## zircon-type HfSiO<sub>4</sub>, Si-P pair (Si<sub>Hf</sub>–P<sub>Si</sub>)
r²SCAN results
minimum computed energy of the pair at 4.65 Å relative to the pair at its shortest separation (total charge +1): 0.56 eV

## bixbyite Sc<sub>2</sub>O<sub>3</sub>, Zr-F pair (Zr<sub>Sc</sub>–F<sub>O</sub>)
r²SCAN results
minimum computed energy of the pair at 4.65 Å relative to the pair at its shortest separation (total charge +2): -0.30 eV
minimum computed energy of the pair at 4.8 Å relative to the pair at its shortest separation (total charge +2): -0.25 eV

## rhombohedral LaAlO<sub>3</sub> (R-3c, No. 167), Sr-N pair (Sr<sub>La</sub>–N<sub>O</sub>)
r²SCAN results
minimum computed energy of the pair at 4.56 Å relative to the pair at its shortest separation (total charge -2): -0.08 eV
minimum computed energy of the pair at 4.64 Å relative to the pair at its shortest separation (total charge -2): -0.09 eV
minimum computed energy of the pair at 4.65 Å relative to the pair at its shortest separation (total charge -2): -0.09 eV
minimum computed energy of the pair at 4.74 Å relative to the pair at its shortest separation (total charge -2): -0.09 eV

## C (Fd-3m), Be on C's site next to N on C's site
r²SCAN results
minimum computed energy of the pair at 2.52 Å relative to the pair at its shortest separation (total charge -1): 2.37 eV
minimum computed energy of the pair at 2.95 Å relative to the pair at its shortest separation (total charge -1): 2.59 eV
minimum computed energy of the pair at 3.56 Å relative to the pair at its shortest separation (total charge -1): 2.83 eV

## cubic InP (F-43m, No. 216), Zn-Se pair (Zn<sub>In</sub>–Se<sub>P</sub>)
r²SCAN results
minimum computed energy of the pair at 4.9 Å relative to the pair at its shortest separation (total charge 0): 0.19 eV

## 4H-SiC, vacancy-vacancy pair (V<sub>C</sub>–V<sub>C</sub>)
r²SCAN results
minimum computed energy of the pair at 4.35 Å relative to the pair at its shortest separation (total charge 0): 1.72 eV
minimum computed energy of the pair at 4.36 Å relative to the pair at its shortest separation (total charge 0): 1.79 eV

## diamond cubic Si (Fd-3m), B on Si's site next to Sb on Si's site
r²SCAN results
minimum computed energy of the pair at 3.85 Å relative to the pair at its shortest separation (total charge 0): 0.16 eV
minimum computed energy of the pair at 4.52 Å relative to the pair at its shortest separation (total charge 0): 0.27 eV
minimum computed energy of the pair at 5.45 Å relative to the pair at its shortest separation (total charge 0): 0.29 eV